Computed values

When Cu2Y2TeS3 (No. 8) is calculated with PBEsol, the mean nearest-neighbor distance d_NN(S) is 2.325 Å and the mean nearest-neighbor distance d_NN(Te) is 2.494 Å.